DFT results

With HSE06, we obtain for rhombohedral NOF$_{3}$ (space group R3m) a theoretical smallest direct band-gap energy E$_{g}$,dir of 7.90 eV.

Calculations on monoclinic Ni$_{3}$PtCu (space group C2/m) with r²SCAN yield a Fermi-level DOS including spin-orbit effects of 0.93 per eV per atom and an E$_{coh}$ with spin-orbit coupling of 4.52 eV atom⁻¹.